Calculated properties

Calculations on ScGaN2 in Pmc21 with DFT (LDA) yield a volume of the conventional unit cell (8 atoms) of 99.35 Å³.

Calculations on SrAg2SiSe3S in P1 with r2SCAN+rVV10 yield a volume of the conventional unit cell (8 atoms) of 190.5 Å³.

With rev-vdW-DF2, we obtain for CaTiCl6 in P312 a volume of the conventional unit cell (Z = 1) of 215.4 Å³.

Calculations on pyrite-type NiS2 with vdW-DF3-opt2 yield a volume of the conventional unit cell of 174.7 Å³ and a number of atoms in the cell of 12.

With DFT-PBEsol, we obtain for Ba3Sr in Fm-3m a volume of the conventional unit cell of 900.5 Å³ and a number of formula units Z of 4.

With DFT-r2SCAN, we obtain for FeInO3 in R3m a volume of the conventional unit cell (hexagonal axes) of 176.2 Å³, a number of formula units Z of 3 and a volume per atom of 11.75 Å³.

With DFT-r2SCAN, we obtain for CsBaCaH3S in P4/nmm a volume of the conventional unit cell (Z = 2) of 352.1 Å³ and a volume per atom of 25.15 Å³.

Calculations on Zn3P2S8 in C2 with DFT-r2SCAN yield a volume of the conventional unit cell of 583.2 Å³, a number of formula units Z of 2 and a volume per atom of 22.43 Å³.

Calculations on B2 AuMg in Pm-3m with DFT-r2SCAN yield a volume of the conventional unit cell (Z = 1) of 35.01 Å³.

Calculations on TiPtPb in F-43m with DFT (LDA) yield a volume of the conventional unit cell (Z = 4) of 238.1 Å³ and a volume per atom of 19.85 Å³.

Calculations on Y2Pt in Pnma with DFT-PBEsol yield a volume of the conventional unit cell (Z = 4) of 290.4 Å³.

Calculations on Ba3Lu2O6 in R-3c with DFT-PBEsol yield a volume of the conventional unit cell (hexagonal axes, 66 atoms) of 1113 Å³.

With N12, we obtain for Ta4NbVC3 in P3m1 a volume of the conventional unit cell (Z = 1) of 117.7 Å³.

Calculations on CoTe in P63/mmc with CHGNet 0.3.0 (machine-learned potential) yield a volume of the conventional unit cell (Z = 2) of 70.09 Å³.

Calculations on ZrPt7 in I4/mmm with MACE-MPA-0 (machine-learned potential) yield a volume of the conventional unit cell of 258.3 Å³, a number of formula units Z of 2 and a volume per atom of 16.14 Å³.

Calculations on KBe2BO3Cl2 in R32 with DFT-r2SCAN yield a volume of the conventional unit cell (hexagonal axes) of 442.8 Å³, a number of formula units Z of 3 and a volume per atom of 16.40 Å³.

Calculations on Ge2N2O in Cmc21 with MACE-MPA-0 (machine-learned potential) yield a volume of the conventional unit cell of 283.2 Å³ and a number of formula units Z of 4.

With DFT-r2SCAN, we obtain for MnPt5 in Cmmm a volume of the conventional unit cell (Z = 2) of 181.2 Å³.

Calculations on Hf3Fe2Si3 in Cmcm with DFT-r2SCAN yield a volume of the conventional unit cell of 492.8 Å³, a number of formula units Z of 4 and a volume per atom of 15.40 Å³.

With PET-OMat-S (machine-learned potential), we obtain for Ti4AuZn in P4/mmm a volume of the conventional unit cell (6 atoms) of 100.4 Å³.

Calculations on KVN2 in Fd-3m with r2SCAN+SOC yield a volume of the conventional unit cell of 555.2 Å³ and a number of atoms in the cell of 32.

With DFT-HSE06, we obtain for LiHS in Ama2 a volume of the conventional unit cell of 189.2 Å³ and a number of formula units Z of 4.

With DFT-r2SCAN, we obtain for RbSr2AsI2 in C2/m a volume of the conventional unit cell (Z = 4) of 1132 Å³ and a volume per atom of 47.18 Å³.

Calculations on Magnéli phase Ti6O11 with DFT-r2SCAN yield a volume of the conventional unit cell of 357.7 Å³, a number of formula units Z of 2 and a volume per atom of 10.52 Å³.

Calculations on Mo5Ni6Al in Immm with DFT-r2SCAN yield a volume of the conventional unit cell (24 atoms) of 307.4 Å³ and a volume per atom of 12.81 Å³.

With DFT-PBE, we obtain for fluorite-type PtGa2 in Fm-3m a volume of the conventional unit cell of 218.1 Å³ and a number of formula units Z of 4.

With DFT-PBEsol, we obtain for In2Al2PBi3 in Pmm2 a volume of the conventional unit cell of 250.3 Å³ and a number of atoms in the cell of 8.

Calculations on RbLi2Be2H7 in Pnma with DFT-r2SCAN yield a volume of the conventional unit cell of 536.6 Å³ and a number of atoms in the cell of 48.

Calculations on CaSn3O7 in P-1 with HSEsol yield a volume of the conventional unit cell (22 atoms) of 257.8 Å³.

Calculations on Li3Ca2PN4 in C2/m with HSEsol yield a volume of the conventional unit cell (40 atoms) of 427.2 Å³.

With DFT-HSE06, we obtain for Cu2In3 in P-3m1 a volume of the conventional unit cell of 98.66 Å³ and a number of formula units Z of 1.

Calculations on YPb2BiO6 in C2/m with SevenNet-0 (machine-learned potential) yield a volume of the conventional unit cell (Z = 2) of 315.5 Å³.